DFT results

With r2SCAN+D4, we obtain for CdP2O6 (space group P-31m, trigonal) a unit-cell volume (9 atoms) of 86.71 Å³. Calculations on In2GaAlTe4 (space group I-42m) with DFT (r2SCAN) yield a unit-cell volume of 497.9 Å³, a number of atoms in the cell of 16 and a volume per atom of 31.12 Å³. With DFT (r2SCAN), we obtain for AlV2O4 (space group Fd-3m) a unit-cell volume (56 atoms) of 560.6 Å³. With DFT (r2SCAN), we obtain for delafossite AgInO2 a unit-cell volume (hexagonal axes) of 177.7 Å³ and a number of formula units Z of 3.